{"formula": "VBaTeO₆", "sg": "P3̄1c", "xc": "r2SCAN+U", "total magnetic moment [μB per formula unit]": 0.00}
{"formula": "Os₂ZrEr", "sg": "P4/mmm", "xc": "r2SCAN", "remark": "4f moments left out", "total magnetic moment [μB per formula unit]": 0.00}
{"formula": "InAlSi2Se4S2", "sg": "I4/mcm", "xc": "r2SCAN+rVV10", "total magnetic moment [μB per formula unit]": 0.00}
{"formula": "CrGeAl₂", "sg": "I4/mmm", "xc": "MS-B86bl", "total magnetic moment [μB per formula unit]": 0.00}